Calculated properties

With r²SCAN, we obtain for CuGaAl4 [I41/amd] an elastic stiffness constant C11 of 125 GPa, an elastic stiffness constant C12 of 69.4 GPa, an elastic stiffness constant C13 of 65.8 GPa, an elastic stiffness constant C33 of 134 GPa, an elastic stiffness constant C44 of 54.5 GPa and an elastic stiffness constant C66 of 46.6 GPa.
With r2SCAN+rVV10, we obtain for Pt (100) grown on SrO2 (001) a minimum interfacial distance of 1.97 Å and an interfacial dipole energy of 1.51 eV.
Calculations on the Rb3AuO (110)/CaTe (100) heterojunction with r2SCAN+rVV10 with HSE06 band edges yield a valence band offset Ev(film) − Ev(substrate) of 1.51 eV and a conduction band offset Ec(film) − Ec(substrate) of 0.46 eV.
Calculations on ZrRhIn [P-62m] with r²SCAN yield a net magnetic moment μ of 0.00 μB/atom.
With r2SCAN+rVV10, we obtain for Bi2Te3 monolayer on a Ru (0001) electrode (remark: the sheet didn't stay whole) a work of separation without relaxation of 2.434 J/m², an interfacial spacing of 2.286 Å, a contact work function of 5.214 eV and a vacuum level (VL) shift due to the added sheet of -0.639 eV.
With r2SCAN with HSE06 band edges, we obtain for Cr on the Er site in NaErO2 [C2/c] (4e position (0, 0.31, 0.25), grown under conditions most conducive to this defect) a ΔHf (EF = E_VBM + Eg/2) of 1.02 eV.
Calculations on KCuO2 [Cmcm] with HSE06 yield a high-frequency dielectric constant of 3.49, a refractive index n of 1.87, a birefringence Δn of 0.903, a below-gap reflectance of 0.092 and an electronic contribution to the polarizability of 7.48 Å³ per formula unit.
Calculations on Mg5Se4S [Immm] with r²SCAN yield an average QTAIM charge of Mg of 1.69 e, an average QTAIM charge of Se of -1.69 e and an average QTAIM charge of S of -1.73 e.
Calculations on CrPdNi4 [F-43m] (on the lattice of WPdNi4) with PBEsol+DMFT yield a maximum PM-phase persistent d-shell moment of 4.052 μB and a maximum instantaneous local moment of a d shell of 4.188 μB.
With r²SCAN, we obtain for LaNi2AsN [Cmcm] an average phonon frequency of the La atoms of 127 cm-1, an average phonon frequency of the Ni atoms of 170 cm-1, an average phonon frequency of the As atoms of 188 cm-1 and an average phonon frequency of the N atoms of 370 cm-1.
With r²SCAN, we obtain for Mg4TaPd15 [P4/mmm] an unscreened intraband plasma energy of 3.79 eV, a smallest principal Drude plasma energy ħω_p of 3.08 eV, a Q_LSP (−ε′/ε″) at 633 nm of 0.10, a solar absorptance αs (opaque) of 37 %, a daylight transmittance of a 10 nm film of 19 % and a hyperbolic bandwidth of 0.00 eV.
Calculations on Ca2RhZn [P21/m] with r²SCAN yield an electronic DOS at the Fermi energy of 0.36 per eV per atom.
With r²SCAN, we obtain for Ta4Mo2Ga3C3 [C2/c] a Vzz at the Mo nucleus of -1.29 ×10²¹ V/m², a Mo quadrupolar asymmetry parameter ηQ of 0.74, a magnitude of e²qQ/h at the Mo site of 0.684 MHz and a highest Mo NQR frequency of 0.189 MHz.
With r2SCAN+rVV10, we obtain for Ca3MgI8 [R-3m] an E_f of -1.68 eV atom⁻¹.
With r²SCAN, we obtain for Al2SnO(BO3)2 [R32] an ordinary index of refraction no (E ⊥ c) of 1.745 and a n (E ∥ c) of 1.611.
Calculations on Mn2Al [I4/mmm] with r²SCAN yield a theoretical band gap Eg of 0.00 eV.
Calculations on LaPbSbO6 [P312] ((11-20) plane strained biaxially by -1%) with r²SCAN yield a lowest optical phonon frequency at Γ (imaginary shown as negative) of 88.88 cm-1, an orientationally averaged electronic relative permittivity εr,∞ of 4.098 and a long-wavelength index of refraction (isotropic average) of 2.024.
With HSE06, we obtain for CsRbAsP2 [Fmmm] a theoretical band gap Eg of 1.21 eV.
Calculations on NaCuC2 [P4/mmm] (+0.5% uniaxial strain parallel to [100]) with GGA-PBEsol yield a strain energy of 0.049 meV per atom and a uniaxial stress (tension positive) of 0.185 GPa.
With r²SCAN, we obtain for Cu5Au6Si [Immm] a density of states at the Fermi energy including spin-orbit interaction of 0.30 per eV per atom.
With r2SCAN+rVV10, we obtain for K3MnNp2Te6 [C2/m] a density of states at the Fermi energy including spin-orbit interaction of 0.20 per eV per atom.
Calculations on Y2Ir2Ga3 [C2/m] with r²SCAN yield an elastic stiffness constant C44 of 82.7 GPa, an elastic stiffness constant C55 of 63.9 GPa, an elastic stiffness constant C66 of 35.3 GPa, an elastic stiffness constant C15 of 8.2 GPa, an elastic stiffness constant C25 of -6.2 GPa and an elastic stiffness constant C35 of 31.8 GPa.
Calculations on dilute C on the O site in NbO [Pm-3m] with r²SCAN yield a dissolution energy at saturation of 1.19 eV, a misfit volume ΔV of 2.2 Å³ per solute atom and a strongest solute–vacancy binding energy among neighboring sites of -0.16 eV.
With r²SCAN, we obtain for orthorhombic CaBi2Ta2O9 (remark: signs depend on the cell's orientation) an electronic contribution to the Pockels coefficient r33 of 0.80 pm/V, an electronic contribution to the Pockels coefficient r23 of 0.30 pm/V, an electronic contribution to the Pockels coefficient r42 of 0.30 pm/V, an electronic contribution to the Pockels coefficient r51 of 0.01 pm/V and an electronic contribution to the Pockels coefficient r13 of 0.01 pm/V.